Simulation summary

Task: estimate the PBEsol result for AlInMgO4 (Imma).
Answer: conventional cell volume 312.9 Å³, number of atoms in the cell 28 and volume per atom 11.17 Å³